DFT results

Lu2WO6 (P2/c, no. 13) | r2SCAN | energy above hull 0.0 meV/atom | cohesive energy 7.02 eV/atom | density 9.75 g/cm³ | formation energy with spin-orbit coupling -3.273 eV/atom
Zn6Al (P4/nbm, no. 125) | r2SCAN | permittivity at 633 nm (ε1) -49 | permittivity at 633 nm (ε2) 25
KLaP2S6 (P2_1/c, no. 14) | r2SCAN | elastic constant (C46) -5.7 GPa
Fe2SbTe3 (P2_1, no. 4) | r2SCAN | density 7.20 g/cm³ | energy above competing phases 114 meV/atom | cohesive energy 3.13 eV/atom | states at Fermi level 0.44 per eV per atom
AsN9 (R-3, no. 148), on the lattice of SbN9 | r2SCAN+rVV10 | theoretical band gap 3.60 eV
SrHfAs2 (R3m, no. 160) | r2SCAN+rVV10 | theoretical band gap with spin-orbit coupling 0.00 eV
Zr7C2 (P63/mmc) | r2SCAN | largest atomic moment 0.10 μB | magnetisation 0.00 T | size of the spin polarisation at Fermi level 0.00 % | lead of parallel spins over the best other order -25 meV per magnetic atom
BiSc2IrO8 (Cmmm, no. 65), at 300 K | r2SCAN | lattice thermal conductivity (a) 16 W/(m K) | lattice thermal conductivity (b) 13 W/(m K) | lattice thermal conductivity (c) 27 W/(m K)